Computed values

Formula & Symmetry & Functional & Calculated E$_g$ [eV] \\
\hline
ThSc$_2$Mg & No. 123 & r²SCAN & 0.00 \\
Ba3SrN2FBr & Pm & B3PW91 & 2.56 \\